Simulation summary

At the r²SCAN+rVV10 level, rhombohedral Ba4CaSe5 (R-3m) (evaluated at temperature T = 300 K) shows a median free path (heat carriers) of 22 nm, a median speed (heat carriers) of 1.7 km/s and a median lifetime (heat carriers) of 14 ps.